First-principles data

crystal; symmetry; functional; remark; result
Sr₂ZnBiAs; Cmc2₁; r2SCAN+D4; -; volume of the conventional unit cell (Z = 4) 614.9 Å³
Lu3O4Cl; Cmcm; r²SCAN; -; "volume of the conventional unit cell 508.2 Å³; number of atoms in the cell 32"
W₂V₂S₅Te₃; Cm; r2SCAN+rVV10; -; "volume of the conventional unit cell 491.0 Å³; number of atoms in the cell 24"
YAu₄In; F4̄3m; LDA; doubtful; "volume of the conventional unit cell 465.3 Å³; number of formula units Z 4; volume per atom 19.39 Å³"
rock-salt magnesium sulphide; Fm3̄m; AM05; -; volume of the conventional unit cell (Z = 4) 142.0 Å³
Fr₂BaCl₄; I4/mmm; r²SCAN; -; "volume of the conventional unit cell 634.2 Å³; number of atoms in the cell 14; volume per atom 45.30 Å³"
Tl₂MoCl₆; I4/mmm; r2SCAN+rVV10; -; volume of the conventional unit cell (Z = 2) 465.3 Å³
MnFeAl₂; I4/mmm; PBEsol; -; "volume of the conventional unit cell 192.3 Å³; number of formula units Z 4"
BaSi2-type barium digermanide; -; r²SCAN; -; "volume of the conventional unit cell (24 atoms) 735.4 Å³; volume per atom 30.64 Å³"
CsBe₄P₃; P4/mmm; PBEsol; -; "volume of the conventional unit cell 132.1 Å³; number of formula units Z 1; volume per atom 16.51 Å³"
ZrSiC2; P3m1; PBEsol; -; volume of the conventional unit cell (8 atoms) 105.3 Å³
calcium tellurate; Pbcn; r²SCAN; -; "volume of the conventional unit cell 332.4 Å³; number of formula units Z 4; volume per atom 13.85 Å³"
K₂PtAs₂; Cmcm; r2SCANh; -; volume of the conventional unit cell (20 atoms) 563.6 Å³
MoAgZn₂; P4/mmm; mBEEF; -; "volume of the conventional unit cell 60.24 Å³; number of atoms in the cell 4"
Ni₂HfGa; Fm3̄m; r²SCAN; -; "volume of the conventional unit cell 218.6 Å³; number of atoms in the cell 16"
Ga₂BN₂As; Imm2; PBEsol; -; volume of the conventional unit cell (Z = 2) 145.2 Å³
LiVF₃; Fddd; r2SCAN+rVV10; -; "volume of the conventional unit cell 908.8 Å³; number of formula units Z 16; volume per atom 11.36 Å³"
HfNb₃O₈; Immm; PBE; -; "volume of the conventional unit cell (24 atoms) 292.5 Å³; volume per atom 12.19 Å³"
In2Ga2Sb3As; P3m1; r2SCAN+D4; -; "volume of the conventional unit cell 240.8 Å³; number of formula units Z 1; volume per atom 30.10 Å³"
V3In; Pm-3n; HSE06; -; "volume of the conventional unit cell 121.0 Å³; number of atoms in the cell 8"
Ti₂CoCu; P4mm; PBE; -; "volume of the conventional unit cell (Z = 1) 55.74 Å³; volume per atom 13.94 Å³"
B2 AuZn; Pm-3m; r²SCAN; -; volume of the conventional unit cell (Z = 1) 31.48 Å³
TiRuNiPt; Pmmm; PBEsol; -; "volume of the conventional unit cell 53.00 Å³; number of formula units Z 1"
MgMo2B2; P4/mbm; PBEsol; -; volume of the conventional unit cell (Z = 2) 111.8 Å³
W4Mo2C3Si3; P3m1; PBEsol; -; "volume of the conventional unit cell 147.6 Å³; number of atoms in the cell 12; volume per atom 12.30 Å³"
TiPdZn2; P4/mmm; MACE-MPA-0 (machine-learned potential); -; "volume of the conventional unit cell (4 atoms) 60.41 Å³; volume per atom 15.10 Å³"
zinc-blende strontia; -; AM05; -; volume of the conventional unit cell (Z = 4) 172.2 Å³
Ga₄PAs₂Sb; P4̄m2; r2SCAN+D3(BJ); -; "volume of the conventional unit cell (8 atoms) 185.5 Å³; volume per atom 23.18 Å³"
Y₂Au₂Sn; Immm; r²SCAN; -; "volume of the conventional unit cell 236.7 Å³; number of formula units Z 2"
Rb₄(O₂)Br₂; I4/mmm; r2SCAN+rVV10; -; "volume of the conventional unit cell 509.9 Å³; number of formula units Z 2; volume per atom 31.87 Å³"
Ag₂Al; P4/nmm; r2SCAN+rVV10; -; "volume of the conventional unit cell 99.23 Å³; number of atoms in the cell 6; volume per atom 16.54 Å³"
HgCdTe₂; R3m; HSE06+D3; -; "volume of the conventional unit cell (hexagonal axes) 401.4 Å³; number of formula units Z 3; volume per atom 33.45 Å³"